RhAu4 in I4/m, (101) surface, 10.2 Å film; r2SCAN; work function φ 5.31 eV
CaCr2Al10 in P4/nmm, #129, (110) facet, CaAl4-terminated, with Al and Al beneath; r2SCAN; work function φ 3.93 eV
SrNiGe in Pnma, (001) surface, ending in Sr over Ge; r2SCAN; work function φ 2.59 eV
W3Ge in Pm-3n, #223, (210) facet; r2SCAN; work function φ 4.57 eV
Ti5VRh6 in Immm, (001) surface; r2SCAN; work function φ 4.36 eV
Sc2NbZn in P4/mmm, #123, (110) facet, t_film = 8.7 Å; BLYP; work function φ 2.59 eV
TaNbN2 in P-62m, (10-10) surface, 14.6 Å film; r2SCAN+SOC; work function φ 4.37 eV
Cu2InS3 in Fdd2, #43, (100) facet; r2SCAN+rVV10; work function φ 5.61 eV